1. Ti₂CrB₆ (space group P6/mmm, No. 191): DFT (r2SCAN) log moment slope with log volume 1.89, hydrostatic bulk modulus 244 GPa
2. ZrCoZn₅ (space group P4/mmm, No. 123): DFT (r2SCAN) log moment slope with log volume 1.06, hydrostatic bulk modulus 101 GPa
3. Li₃Sr₃Ni₄N₄ (space group Immm, No. 71): DFT (r2SCAN) log moment slope with log volume 0.29, hydrostatic bulk modulus 64.0 GPa
4. Sr₅P₃ (space group P6₃/mcm, No. 193): r2SCAN+rVV10 log moment slope with log volume -0.08, hydrostatic bulk modulus 38.4 GPa
5. Hf₃CoRh₂ (space group P4/mmm, No. 123): DFT (r2SCAN) log moment slope with log volume 1.13, hydrostatic bulk modulus 176 GPa
6. Ni₄Fe₄PdS₈ (space group F-43m, No. 216): DFT (r2SCAN) log moment slope with log volume 0.92, hydrostatic bulk modulus 81.2 GPa
7. Mn₃Pd₅ (space group Cmmm, No. 65): DFT (r2SCAN) log moment slope with log volume 0.35, hydrostatic bulk modulus 149 GPa
8. Ti2TaMo (space group F-43m): DFT (r2SCAN) log moment slope with log volume 1.21
9. Cu₂CrO₄ (space group Fd-3m, No. 227): r2SCAN+U log moment slope with log volume 0.29, hydrostatic bulk modulus 190 GPa
10. Ni₃Ir (space group Cmmm, No. 65): DFT (r2SCAN) log moment slope with log volume 1.24, hydrostatic bulk modulus 245 GPa
11. ScHfCu₄ (space group P4/mmm, No. 123): DFT (r2SCAN) log moment slope with log volume -0.26, hydrostatic bulk modulus 129 GPa
12. Ni3O4 (space group C2/m): r2SCAN+U log moment slope with log volume 0.33, hydrostatic bulk modulus 162 GPa